At the r²SCAN+rVV10 level, orthorhombic ordered Cs0.5Na0.5NiF3 in Amm2, orthorhombic shows a largest atom-resolved magnetic moment of 1.67 μ_B, a μ_0M of 0.00 T and a min(E_non-FM) − E_FM of -106 meV per magnetic atom.